Calculated properties

Al$_5$Pt$_3$Sr in Cmcm
functional: r2SCAN meta-GGA
bulk modulus: 113 GPa

InCuFe2Se4 in I-42m, neutral In interstitial, 32-atom cell
functional: r2SCAN meta-GGA
largest shift of a host atom: 3.121 Å

NbCoSi in Pnma
functional: r2SCAN meta-GGA
plasma energy (a): 1.3 eV
plasma energy (b): 1.9 eV
plasma energy (c): 1.6 eV

N$_5$NpTa$_2$ in Cmcm
functional: r2SCAN meta-GGA
computed band gap: 0.69 eV

Br$_6$Ga$_2$U in P2$_1$/c
functional: r2SCAN+U shifted to the HSE06 gap
computed onset above band gap: 0.41 eV
onset of direct absorption at 10 per μm: 4.10 eV
direct absorption at 589 nm: 0.00 per μm
efficiency of an ideal solar cell 0.5 μm thick by direct absorption: 5.7 %

CuSiF6·4H2O in P21/c
functional: r2SCAN+rVV10
magnetisation: 0.069 T

N$_2$TiV in P4/mmm
functional: r2SCAN meta-GGA
log moment slope with log volume: 0.99
hydrostatic bulk modulus: 283 GPa

AlCa$_2$Mg in P4/mmm
functional: r2SCAN meta-GGA
mean Bader basin volume (Ca): 16.6 Å³
mean Bader basin volume (Mg): 38.0 Å³
mean Bader basin volume (Al): 41.8 Å³

Hf2AlGe3 in Amm2, (100) surface, ending in HfAlGe over HfGe2 and, on the other side, ending in HfGe2 over HfAlGe
functional: r2SCAN meta-GGA
mean surface energy: 1.53 J/m²
mean tensile surface stress averaged over directions: 1.7 N/m

BaSrAu2As2 in P-3m1
functional: HSE06 hybrid DFT
computed band gap with spin-orbit coupling: 0.00 eV

NaYbFeO3 in C2/m
functional: r2SCAN+U
computed band gap: 0.00 eV

Fm-3m Al(110) on F-43m GaAs(110)
functional: r2SCAN+rVV10
remark: this method failed a lab check: work of separation
work of separation: 1.13 J/m²